Computed values

- tetragonal Ta3W2Zr (P4/mmm): optB88-vdW unit-cell volume 108.4 Å³, number of formula units Z 1
- hexagonal Al2Rh3Y (P6/mmm): PET-OMat-S (machine-learned potential) volume of the unit cell 102.1 Å³, number of atoms in the cell 6
- orthorhombic AgMo (Cmmm): r2SCAN meta-GGA cell volume V 64.60 Å³, number of atoms in the cell 4, volume per atom 16.15 Å³
- hexagonal Ba5Ga6 (P-6m2): SCAN+rVV10 cell volume 329.4 Å³, number of formula units Z 1
- hexagonal CaY3 (P63/mmc): SevenNet-l3i5 (machine-learned potential) volume of the unit cell 275.5 Å³, number of formula units Z 2, volume per atom 34.44 Å³
- tetragonal GaTaV2 (P4/mmm): MS-PBEl unit cell volume (4 atoms) 59.05 Å³, volume per atom 14.76 Å³
- orthorhombic nickel tellurite (Pnma): r²SCAN+U unit cell volume 234.8 Å³, number of formula units Z 4
- cubic Nb3Ru (Fm-3m): r2SCAN meta-GGA cell volume (Z = 4) 265.9 Å³
- tetragonal Al5PtTi (P4/mmm): r2SCAN meta-GGA conventional cell volume 114.3 Å³, number of atoms in the cell 7, volume per atom 16.33 Å³
- GaAl3PSbAs2 (Amm2): GFN1-xTB (tight binding) cell volume 367.3 Å³, number of atoms in the cell 16, volume per atom 22.96 Å³
- orthorhombic GeO2SnSr6 (Imm2): B1WC volume of the unit cell 515.1 Å³, number of formula units Z 2, volume per atom 25.76 Å³
- cubic perovskite LAO: DFT (PBE) cell volume V 55.30 Å³, number of formula units Z 1
- cubic Ba2CoMoO6 (Fm-3m): r²SCAN+U unit cell volume 532.4 Å³, number of formula units Z 4
- ZnCrO3 (R-3): DFT (PBEsol) unit cell volume (hexagonal axes, 30 atoms) 291.7 Å³
- cubic caesium tantalate: HSE06 hybrid DFT unit cell volume 68.86 Å³, number of atoms in the cell 5, volume per atom 13.77 Å³
- orthorhombic ordered MgNi2As0.5P1.5 (Amm2): DFT (PBEsol) cell volume 272.2 Å³, number of atoms in the cell 20
- IrCuAl2 (Cmme): r2SCAN meta-GGA unit-cell volume 212.6 Å³, number of atoms in the cell 16
- tetragonal Co2Ni12TiZr (I4/mmm): r2SCAN meta-GGA volume of the conventional unit cell 365.6 Å³, number of formula units Z 2, volume per atom 11.42 Å³
- HfTeH2 (R3m): PET-MAD-S 1.6 (machine-learned potential) unit cell volume (hexagonal axes, 12 atoms) 168.8 Å³
- monoclinic Al2Hf2O7 (C2/m): r²SCAN+D3(BJ)-ATM volume of the unit cell 267.3 Å³, number of formula units Z 2
- GaAlTeO6 (P42nm): r2SCAN meta-GGA cell volume V 179.8 Å³, number of atoms in the cell 18, volume per atom 9.990 Å³
- tetragonal CORb (I4/mmm): r2SCAN meta-GGA volume of the conventional unit cell (12 atoms) 222.0 Å³, volume per atom 18.50 Å³
- orthorhombic CaCdISb (Pmm2): WC volume of the unit cell (Z = 1) 165.8 Å³
- Ra2Te3 (P-1): r²SCAN+rVV10 volume of the conventional unit cell (5 atoms) 221.8 Å³